MACE-MPA-0 (machine-learned potential) predicts that Cu2OSe [P-4m2] has a volume of the unit cell (4 atoms) of 61.46 Å³ and a volume per atom of 15.36 Å³.
r2SCAN meta-GGA gives ytterbia [R-3c] a volume of the unit cell (hexagonal axes, 30 atoms) of 412.8 Å³.
MEAM (force field) gives Mn3Fe6Co2Ni4 [P-1] a volume of the unit cell of 174.3 Å³, a number of formula units Z of 1 and a volume per atom of 11.62 Å³.
r2SCAN+rVV10 predicts that BaCaNi [C2/m] has a volume of the unit cell of 412.1 Å³ and a number of atoms in the cell of 12.
SevenNet-l3i5 (machine-learned potential) gives SrNi2As2 (strontium nickel arsenide) [Fmmm] a volume of the unit cell (Z = 4) of 360.6 Å³ and a volume per atom of 18.03 Å³.
r2SCAN meta-GGA gives Pb2AlTaO6 [P4/mmm] a volume of the unit cell of 121.4 Å³ and a number of atoms in the cell of 10.
r2SCAN meta-GGA predicts that GdRu2Si2 (gadolinium ruthenium silicide) [I4/mmm] has a volume of the unit cell (10 atoms) of 167.3 Å³ and a volume per atom of 16.73 Å³.
DFT (PBEsol) predicts that K2LiVS4 (potassium lithium vanadium sulfide) [Fddd] has a volume of the unit cell of 1596 Å³, a number of formula units Z of 8 and a volume per atom of 24.94 Å³.